Computed values

Task: estimate the an independent-particle absorption spectrum (r²SCAN+rVV10, shifted to G0W0's gap) result for rhombohedral NbTeI in No. 160 (remark: on G0W0's gap).
Answer: α at λ = 1064 nm 0.00 per μm, double refraction for 1064 nm light 1.146 and n at 1064 nm 4.06

Q: What does r2SCAN meta-GGA give for KRh2B2 in I4/mmm?
A: The magnetic moment per atom is 0.0 Bohr magnetons per atom.

Q: What does r2SCAN meta-GGA give for tetragonal RhZn2 in No. 139?
A: The magnetic moment per atom is 0.0 Bohr magnetons per atom.

In the lab, Na2SnSe3 (monoclinic) shows a density of 3.92 g/cm³ (experimental density).
Task: estimate the r²SCAN+rVV10 result for monoclinic Na2SnSe3 in No. 9.
Answer: density ρ 3.70 g/cm³, formation energy ΔEcp relative to the most competing phases 51 meV atom⁻¹ and cohesive energy Ec 3.20 eV atom⁻¹

Task: estimate the r²SCAN+rVV10 result for triclinic MgSO3·5H2O in No. 1.
Answer: density ρ 1.86 g/cm³, formation energy ΔEcp relative to the most competing phases 31 meV atom⁻¹ and cohesive energy Ec 3.88 eV atom⁻¹

Task: estimate the r²SCAN+rVV10 result for CrB-type LaGa in Cmcm.
Answer: density ρ 6.29 g/cm³, formation energy ΔEcp relative to the most competing phases -7 meV atom⁻¹, cohesive energy Ec 4.32 eV atom⁻¹ and density of states at the Fermi energy 0.67 per eV per atom

Task: estimate the DFT (PBEsol) result for rhombohedral AlBAs2 in No. 160 (+1.6% biaxial strain parallel to (0001), zero out-of-plane strain).
Answer: mean nearest-neighbour distance 2.198 Å, d_min(As–first shell) 2.081 Å and maximum first-shell As–neighbour separation r_max 2.477 Å

Q: What does DFT (PBEsol) give for rhombohedral CdZnSiGeO6 in No. 146?
A: The density ρ is 5.769 g/cm³, the mean nearest-neighbour distance is 1.861 Å, the unit-cell edge length a is 4.967 Å, the c is 15.13 Å and the average distance from the Si site to its 6 nearest neighbors is 1.814 Å.

Task: estimate the PW91 result for tetragonal Ti3NbN4 in No. 123.
Answer: calculated VBM–CBM gap 0.0 eV

Task: estimate the r²SCAN+U result for double perovskite Ca2CoTeO6.
Answer: density ρ 5.11 g/cm³ and formation energy ΔEcp relative to the most competing phases -19 meV atom⁻¹

Q: What does anisotropic Eliashberg theory in PBEsol give for tetragonal BaAuSn3 in No. 129?
A: The Tc obtained by solving the anisotropic Eliashberg equations is 0.2 K.

Q: What does r2SCAN meta-GGA give for tetragonal SrGdNiO4 in No. 107?
A: The density ρ is 7.12 g/cm³, the formation energy ΔEcp relative to the most competing phases is 9 meV atom⁻¹, the cohesive energy Ec is 5.74 eV atom⁻¹ and the density of states at the Fermi energy is 0.12 per eV per atom.

Task: estimate the r2SCAN meta-GGA result for monoclinic CeVB3 in No. 11.
Answer: density ρ 6.80 g/cm³, formation energy ΔEcp relative to the most competing phases 41 meV atom⁻¹, cohesive energy Ec 6.10 eV atom⁻¹ and density of states at the Fermi energy 0.56 per eV per atom

Q: What does r²SCAN+rVV10 give for cubic perovskite CsYbF3 in No. 221?
A: The density ρ is 6.35 g/cm³, the formation energy ΔEcp relative to the most competing phases is -4 meV atom⁻¹ and the cohesive energy Ec is 4.77 eV atom⁻¹.

Q: What does r²SCAN+rVV10 give for HgIn2NbF6 in R-3?
A: The formation energy per atom is -2.4 eV atom⁻¹.

Task: estimate the HSE06+D3 result for hexagonal WMoTe4 in No. 187.
Answer: calculated Eg^dir 1.59 eV, density ρ 8.57 g/cm³ and formation energy ΔEcp relative to the most competing phases 81 meV atom⁻¹

Task: estimate the DFT (PBEsol) result for antifluorite lithium selenide.
Answer: lowest optical phonon frequency at Γ (imaginary shown as negative) 288.1 cm^-1, Tr(κL)/3 at room temperature 11.08 W/m-K and orientation-averaged phonon thermal conductivity at room temperature for isotopically pure material 12.11 W/m-K

Task: estimate the r2SCAN meta-GGA result for tetragonal Ho2MgNi2 in No. 127.
Answer: density ρ 8.00 g/cm³, formation energy ΔEcp relative to the most competing phases 8 meV atom⁻¹ and density of states at the Fermi energy 0.71 per eV per atom

In the lab, Mg3P2 (Ia-3) shows a band gap of 1.6 eV (approximate value).
Q: What does DD-r²SCANH give for Mg3P2 in P-3m1?
A: The calculated VBM–CBM gap is 2.2 eV.

Q: What does DFT (PBEsol) give for cubic Sc2TcBe in No. 225?
A: The ωln is 19.4 meV, the λL (clean limit) is 52 nm, the superconducting coherence length in the clean limit is 137 nm, the superconducting gap anisotropy on the Fermi surface is 11 % and the λep⟨(ħω)²⟩ is 386 meV².

Q: What does r2SCAN meta-GGA give for trigonal Ti28Al16N17 in No. 156?
A: The intermediate-to-minimum plasma frequency ratio is 12.5.

Q: What does MACE-MPA-0 (machine-learned potential) give for trigonal Ru2RhNi in No. 156?
A: The lowest optical phonon frequency at Γ (imaginary shown as negative) is 110.5 cm^-1.

Q: What does r2SCAN meta-GGA give for hexagonal Ba3Ge2C6H3 in No. 187?
A: The formation energy per atom is -0.4 eV atom⁻¹.

Q: What does r2SCAN meta-GGA give for orthorhombic W2Co2NiSi in No. 63?
A: The density ρ is 13.13 g/cm³, the cohesive energy Ec is 6.02 eV atom⁻¹ and the density of states at the Fermi energy is 0.737 per eV per atom.

When BaThO3 (Pm-3m) is measured, the density is 7.63 g/cm³ (cubic perovskite, theoretical density).
Q: What does r2SCAN meta-GGA give for cubic barium thorate in No. 221?
A: The density ρ is 7.24 g/cm³, the formation energy ΔEcp relative to the most competing phases is 110 meV atom⁻¹ and the cohesive energy Ec is 6.83 eV atom⁻¹.

Q: What does r²SCAN, calibrated give for Li2Fe3O5 in P1 (element: Fe)?
A: The δIS(⁵⁷Fe) is 0.65 mm/s.

Q: What does r²SCAN+D4 give for (PCl3)(BrCl) in Cm?
A: The formation energy ΔEcp relative to the most competing phases is 127 meV atom⁻¹.

Task: estimate the PET-OMat-S (machine-learned potential) result for trigonal CdGeNAs in No. 156 (lattice parameters set to CdGeNSb values).
Answer: lowest optical phonon frequency at Γ (imaginary shown as negative) 68.25 cm^-1

Task: estimate the r2SCAN meta-GGA result for ZnPt in P-6m2 (on the lattice of LiPt) (remark: doubtful).
Answer: total EPC strength λ 0.300

Q: What does r2SCAN meta-GGA give for GaWN3 in Cc?
A: The V/N is 17 Å3/atom.

Task: estimate the r²SCAN+rVV10 result for tetragonal CsHgCl3 in No. 140.
Answer: calculated Eg^dir 0.91 eV

Q: What does r2SCAN meta-GGA give for rhombohedral MoBO3 in No. 167?
A: The density ρ is 5.13 g/cm³ and the cohesive energy Ec is 6.23 eV atom⁻¹.